- CuPt2Te4 in Cmmm: r²SCAN+rVV10 N_3d(EF) of Cu in states/(eV·Cu atom) 0.15, N_5d(EF) of Pt in states/(eV·Pt atom) 0.18, N_5s(EF) of Te in states/(eV·Te atom) 0.014, N_5p(EF) of Te in states/(eV·Te atom) 0.33
- Ti4TcMn in Pmmn: DFT (r2SCAN) maximum atomic magnetic moment μ_max 3.38 μ_B, Js 0.00 T, absolute value of the spin polarization at EF 0.00 %, E(lowest non-FM order) − E(FM) -4 meV per magnetic atom
- Sc3Rh in Pnma, Lu substituting for Sc (12-fold site), 1 in 24: DFT (PBEsol) density of states N(E) averaged over approximately EF ± 0.4 eV 1.056 states/eV per atom
- (11-20)-oriented WC-type ZrSe surface, film thickness 5.3 Å: DFT (PBEsol) surface energy γ 1.49 J m⁻²
- Pt2AuZn3 in P4/mmm, external pressure of 4.5 GPa: DFT (PBEsol) V/N 14.1 Å3/atom
- NaMgSb in P4/nmm: r²SCAN+rVV10 ρ 3.46 g/cm³, energy relative to competing phases -122 meV per atom, E_coh 2.56 eV atom⁻¹
- Nb3Ir5 in Amm2: MACE-MPA-0 (machine-learned potential) lowest zone-center optical phonon frequency (negative if imaginary) 87.53 cm^-1
- ZrNiBi in F-43m: DFT (r2SCAN) bulk elastic modulus 115 GPa
- V6ReOs in P4/mmm: DFT (r2SCAN) ε2 at 0.5 eV excluding the intraband (Drude) term 59, ε2 at 0.75 eV excluding the intraband (Drude) term 32, ε2 at 1 eV excluding the intraband (Drude) term 38, ε2 at 1.25 eV excluding the intraband (Drude) term 38, ε2 at 1.5 eV excluding the intraband (Drude) term 29, ε2 at 2 eV excluding the intraband (Drude) term 26
- Ag2Au6Si in P-62m: DFT (r2SCAN) N_4d(EF) of Ag in states/(eV·Ag atom) 0.034, N_5d(EF) of Au in states/(eV·Au atom) 0.072, N_3p(EF) of Si in states/(eV·Si atom) 0.27
- CsLiZnTe2 in I-4m2: DFT (LDA) hole eff. mass (directional harmonic avg.) 0.407 m_e
- Zr (0001)/cubic ZrO2 (111) interface: r²SCAN+rVV10 with HSE06 band edges (remark: this method failed a lab check: a barrier's change between two metals on one substrate) n-type SBH 1.01 eV, p-type SBH 3.98 eV; vs expt.: Zr on ZrO2: Schottky barrier for electrons = 1.8 eV (passive or anodic film on its parent metal, in electrolyte, internal photoemission)